- CaYIrGa (No. 38): DFT-r2SCAN unit cell volume (8 atoms) 185.6 Å³
- Ag5AuCu10 (Immm): GAM unit cell volume 484.3 Å³, number of formula units Z 2
- TiW3 (No. 63): DFT-r2SCAN unit cell volume (Z = 4) 252.7 Å³
- CsUTe2Cl (No. 11): r2SCAN+rVV10 unit cell volume 393.6 Å³, number of formula units Z 2
- PtPdSi2 (No. 9): PET-OMat-S (machine-learned potential) unit cell volume 486.5 Å³, number of atoms in the cell 32
- TaNbRu5Rh (No. 25): PET-OMat-S (machine-learned potential) unit cell volume (Z = 1) 118.4 Å³
- Li4Al3GaO8 (No. 1): SevenNet-l3i5 (machine-learned potential) unit cell volume 170.3 Å³, number of atoms in the cell 16
- cristobalite-like BPO4: BLYP unit cell volume (12 atoms) 136.0 Å³
- Ba6MgAg (I4/mmm): DFT-HSE06 unit cell volume (Z = 2) 850.8 Å³, volume per atom 53.17 Å³
- SnGe3 (Pmn21): PET-OMat-S (machine-learned potential) unit cell volume 215.5 Å³, number of formula units Z 2
- Ti3Te4 (No. 148): r2SCAN+D3(BJ)-ATM unit cell volume (hexagonal axes) 1175 Å³, number of atoms in the cell 42
- Sr2BiTaO6 (No. 123): MACE-MPA-0 (machine-learned potential) unit cell volume (Z = 1) 156.4 Å³
- SrSn2Ge2 (P-3m1): DFT-r2SCAN unit cell volume (5 atoms) 140.5 Å³, volume per atom 28.11 Å³
- MgCdSe2 (No. 115): DFT-PBEsol unit cell volume 217.0 Å³, number of atoms in the cell 8, volume per atom 27.12 Å³
- Sc8IrZn2 (No. 12): DFT-r2SCAN unit cell volume (Z = 2) 460.9 Å³
- half-Heusler LiAlGe: PET-OMAD-S (machine-learned potential) unit cell volume 211.3 Å³, number of atoms in the cell 12
- Pt2SSe (No. 115): DFT (LDA) unit cell volume 77.05 Å³, number of formula units Z 1, volume per atom 19.26 Å³
- CdGa2GeAs4 (No. 121): DFT-HSE06 unit cell volume (Z = 2) 385.1 Å³
- NaLiTa2O6 (R32): SevenNet-l3i5 (machine-learned potential) unit cell volume (hexagonal axes, 30 atoms) 348.8 Å³
- K2GaF5 (No. 123): r2SCAN+D3(BJ)-ATM unit cell volume (Z = 1) 132.5 Å³
- SrMg2Bi2 (No. 164): DFT-PBE unit cell volume (Z = 1) 163.4 Å³
- LaAu2In3 (No. 12): DFT-r2SCAN unit cell volume 580.6 Å³, number of formula units Z 4, volume per atom 24.19 Å³
- Cu2InAlO4 (No. 164): rev-vdW-DF2+U unit cell volume 95.62 Å³, number of atoms in the cell 8, volume per atom 11.95 Å³
- Sc5Mg12Al (No. 157): DFT-r2SCAN unit cell volume (18 atoms) 410.8 Å³
- Cd3Ga2Se6 (No. 146): DFT-r2SCAN unit cell volume (hexagonal axes, Z = 3) 917.4 Å³
- SrDyIO6 (No. 163): DFT-r2SCAN unit cell volume (18 atoms) 275.2 Å³, volume per atom 15.29 Å³
- ZnTi4N3 (No. 194): DFT-r2SCAN unit cell volume (Z = 2) 179.4 Å³
- LaZn5 (No. 191): DFT-PBEsol unit cell volume (Z = 1) 104.4 Å³
- ZnGeN2 (No. 166): WC unit cell volume (hexagonal axes, 12 atoms) 154.9 Å³
- bcc Fe (Im-3m): DFT-PBEsol unit cell volume (2 atoms) 22.01 Å³
- Cs2ScAlC4O12 (P-1): DFT-HSE06 unit cell volume 282.7 Å³, number of formula units Z 1
- K2MgF4 (I4/mmm): MACE-MPA-0 (machine-learned potential) unit cell volume 219.2 Å³, number of atoms in the cell 14, volume per atom 15.66 Å³